Y4C2PH in Cmcm / r2SCAN meta-GGA / shortest Y–H distance 2.18 angstrom / shortest Y–C distance 2.45 angstrom / shortest Y–P distance 2.82 angstrom
Sr2CaAl3 in P4/mmm, on the lattice of Sr2CaMg3 / HSE12 / N(E) within ~0.2 eV of EF 0.579 states/eV per atom
PtAg3 in Pm-3m / r2SCAN meta-GGA / average volume of platinum atoms by Bader partitioning 19.5 Å³ / average volume of silver atoms by Bader partitioning 15.7 Å³
Hf2ZrSn in Cmcm / r2SCAN meta-GGA / volume 22.8 Å³/atom
Ba5Ge2Si in I4/mcm / r2SCAN meta-GGA / electron occupation of the 5p subshell per barium atom 6.0 / normalized first moment of the occupied Ba 5p projected density of states about EF -14.24 eV / electron occupation of the 4s subshell per germanium atom 1.7 / normalized first moment of the occupied Ge 4s projected density of states about EF -7.67 eV / electron occupation of the 4p subshell per germanium atom 4.0 / normalized first moment of the occupied Ge 4p projected density of states about EF -1.48 eV
Mg8Pd2Pt in Immm / r2SCAN meta-GGA / wavelength at the reflectance minimum 520 nm / R at the reflectance dip 55 %
SrSe3 in Pca21 / r2SCAN+rVV10 / magnetic moment 0.00 μB/atom
Ag3OsCl2F6 in C2/m / HSE06 hybrid DFT / computed smallest valence-to-conduction band separation at the same k-point 2.07 eV
GaNbF6 in R-3 / r2SCAN meta-GGA / m*_DOS (electrons) 14 m0 / effective density of states for electrons at T = 300 K 1.2e+21 cm^-3 / energy separation between the two lowest conduction bands 0.02 eV / mh* 1.7 m0 / hole DOS effective mass 3.7 m0 / hole effective density of states (Nv) at 300 K 1.8e+20 cm^-3
Ba4PoSe3 in Pmmm / r2SCAN+rVV10 / energy separation ΔE to the next valence band 0.01 eV
moly disilicide in P4/mmm / HSEsol / N(E) within ~0.2 eV of EF 0.247 states/eV per atom / mean magnitude of the group velocity on the Fermi surface 4.580 10⁵ m/s
Ca6Si2O in Fm-3m, holes / r2SCAN+SOC (remark: The undoped crystal's own electrons and holes change the coefficient by 10 μV/K or more up to 10¹⁹ per cm³ at 600 K and up to 10²⁰ at 900 K, and the second set's often at heavier doping and lower temperature too. Those values, of which some even have their sign reversed, hang on the gap, and on giving electrons and holes the same relaxation time. r2SCAN usually makes a gap too narrow. HSE06 gives these bands a gap of 0.73 eV) / thermoelectric power at 900 K and a carrier density of 1e+18 cm⁻³ -221 μV/K / thermoelectric power at 900 K and a carrier density of 1e+19 cm⁻³ -198 μV/K / thermoelectric power at 900 K and a carrier density of 1e+20 cm⁻³ 218 μV/K / thermoelectric power at 900 K and a carrier density of 1e+21 cm⁻³ 220 μV/K